{"formula": "ordered HTa0.5Nb0.5O3", "sg": "R3", "xc": "PBE", "volume of the unit cell (hexagonal axes) [Å³]": 276.2, "number of atoms in the cell": 30}
{"formula": "SnSi5Ge8", "sg": "Cm", "xc": "r2SCAN", "volume of the unit cell [Å³]": 628.6, "number of formula units Z": 2, "volume per atom [Å³]": 22.45}
{"formula": "CaRh2P2", "sg": "I4/mmm", "xc": "r2SCAN", "volume of the unit cell [Å³]": 155.6, "number of formula units Z": 2}
{"formula": "Sc5In2N7", "sg": "I4/mmm", "xc": "PBEsol", "volume of the unit cell (Z = 2) [Å³]": 325.4}
{"formula": "HfZr3C2", "sg": "Amm2", "xc": "r2SCAN", "volume of the unit cell [Å³]": 203.9, "number of formula units Z": 2}
{"formula": "ordered W0.75Mo0.25TiSi2", "sg": "Pm", "xc": "MACE-MPA-0 (machine-learned potential)", "remark": "doubtful: it relaxed to a cell whose proportions differ from the given one's by over 8%", "volume of the unit cell [Å³]": 229.1, "number of atoms in the cell": 16}
{"formula": "CdZn3O4", "sg": "Cm", "xc": "r2SCAN", "volume of the unit cell [Å³]": 207.0, "number of atoms in the cell": 16}
{"formula": "Mn2CoGa", "sg": "F-43m", "xc": "SevenNet-l3i5 (machine-learned potential)", "volume of the unit cell [Å³]": 199.2, "number of formula units Z": 4}
{"formula": "Rb3OI", "sg": "P6_3/mmc", "xc": "r²SCAN+rVV10", "volume of the unit cell [Å³]": 1027, "number of formula units Z": 6}
{"formula": "LaScF6", "sg": "P-3m1", "xc": "SevenNet-l3i5+D3(BJ) (machine-learned potential)", "volume of the unit cell (8 atoms) [Å³]": 118.6}
{"formula": "LiRaI3", "sg": "Cmcm", "xc": "r²SCAN+rVV10", "volume of the unit cell [Å³]": 747.0, "number of atoms in the cell": 20, "volume per atom [Å³]": 37.35}
{"formula": "ZrAuSn", "sg": "Pnma", "xc": "PBEsol", "volume of the unit cell [Å³]": 241.9, "number of atoms in the cell": 12}